Computed values

We ran PET-OMat-S (machine-learned potential) on MgPbZnSe3 (P3m1) and found that its unit cell volume is 139.5 Å³ and its number of formula units Z is 1. When Ca3Pd4Zn2 (C2/m) is calculated with r2SCAN, the unit-cell volume (18 atoms) is 373.7 Å³ and the volume per atom is 20.76 Å³. We ran r2SCAN+rVV10 on Li$_2$SnSe$_3$ (Cc) and found that its unit-cell volume is 605.8 Å³, its number of atoms in the cell is 24 and its volume per atom is 25.24 Å³. When Pt$_2$PdAl (P4/mbm) is calculated with r2SCAN, the cell volume V is 118.4 Å³, the number of formula units Z is 2 and the volume per atom is 14.79 Å³. When Rb$_5$YbO$_4$ (Pmmn) is calculated with r2SCAN, the unit-cell volume is 493.0 Å³, the number of atoms in the cell is 20 and the volume per atom is 24.65 Å³. We ran r2SCAN on CaBeC (P4/nmm) and found that its conventional cell volume (Z = 2) is 86.76 Å³. We ran r2SCAN+rVV10 on CsKYb$_2$P$_2$ (P4mm) and found that its unit cell volume is 191.2 Å³, its number of formula units Z is 1 and its volume per atom is 31.87 Å³. We ran r2SCAN+rVV10 on NbVF$_6$ (P2$_1$/c) and found that its unit cell volume (Z = 2) is 221.4 Å³ and its volume per atom is 13.84 Å³. We ran r2SCAN+rVV10 on VMo$_3$Sb$_4$O$_4$F$_{36}$ (P1) and found that its volume of the unit cell is 672.5 Å³, its number of formula units Z is 1 and its volume per atom is 14.01 Å³. When RbZnInP$_2$ (C2/m) is calculated with r2SCAN, the cell volume is 504.6 Å³ and the number of atoms in the cell is 20. When RbLiZrF6 (P312) is calculated with PBEsol, the volume of the conventional unit cell is 154.7 Å³ and the number of formula units Z is 1. We ran r2SCAN+rVV10 on LiPt2Al (Fm-3m) and found that its unit cell volume (16 atoms) is 210.2 Å³.